We ran r2SCAN+rVV10 on YAgTe2 [Amm2] and found that its VLT (10 nm film) is 42 %, its bandwidth of hyperbolic dispersion is 0.56 eV and its interband ε2 averaged over 800–2500 nm is 3.0.
We ran DFT (r2SCAN) on L10 NiCu [P4/mmm] and found that its VLT (10 nm film) is 26 %, its bandwidth of hyperbolic dispersion is 0.00 eV and its interband ε2 averaged over 800–2500 nm is 30.
When Li2Si [R-3m, no. 166] is calculated with DFT (r2SCAN), the VLT (10 nm film) is 60 %, the bandwidth of hyperbolic dispersion is 0.44 eV and the interband ε2 averaged over 800–2500 nm is 6.8.
When AgSe [C2/c, no. 15] is calculated with DFT (r2SCAN), the VLT (10 nm film) is 45 %, the bandwidth of hyperbolic dispersion is 0.50 eV and the interband ε2 averaged over 800–2500 nm is 10.